Simulation summary

silver; rSCAN; unit-cell volume 69.05 Å³; number of atoms in the cell 4
rhombohedral CuGeSe2 (R-3m); r2SCAN; unit-cell volume (hexagonal axes, Z = 6) 455.0 Å³
orthorhombic indium gallium vanadium oxide InGaV2O6 (Pna21); r2SCAN+U; unit-cell volume 450.4 Å³; number of atoms in the cell 40; volume per atom 11.26 Å³
cubic NbBaO3; SevenNet-0 (machine-learned potential); unit-cell volume (Z = 1) 71.73 Å³
cubic scandium platinum phosphide ScPtP (F-43m); r2SCAN; unit-cell volume 216.5 Å³; number of atoms in the cell 12
cubic gallium aluminum arsenide GaAl3As4 (P-43m); PBEsol; unit-cell volume 182.9 Å³; number of formula units Z 1
monoclinic copper gallium bromide CuGaBr4 (C2/m); PBE+D3(BJ); unit-cell volume 298.1 Å³; number of formula units Z 2
rhombohedral Nb2W5 intermetallic (R-3m); PET-OMAD-S (machine-learned potential); unit-cell volume (hexagonal axes, 21 atoms) 339.8 Å³
AlTi2N MAX phase; rMS-RPBEl; unit-cell volume (Z = 2) 106.2 Å³
orthorhombic Al3PAsSb (C222); PET-OMat-S (machine-learned potential); unit-cell volume (Z = 4) 591.4 Å³
orthorhombic calcium plumbate (Pbam); PBE; unit-cell volume 199.6 Å³; number of formula units Z 2
Ge4Mo3N9 (Pm); r2SCAN; unit-cell volume 363.8 Å³; number of atoms in the cell 32
monoclinic aluminium vanadate (C2/m); SOGGA11; unit-cell volume (Z = 8) 550.3 Å³
Ti4NiCu3 (P4mm); rMS-RPBEl; unit-cell volume 112.4 Å³; number of formula units Z 1
rhombohedral mercury tin sulfide HgSnS2 (R-3m); HISS; unit-cell volume (hexagonal axes) 536.1 Å³; number of formula units Z 6
V3O7 (C2/m); r2SCAN; unit-cell volume 532.4 Å³; number of atoms in the cell 40; volume per atom 13.31 Å³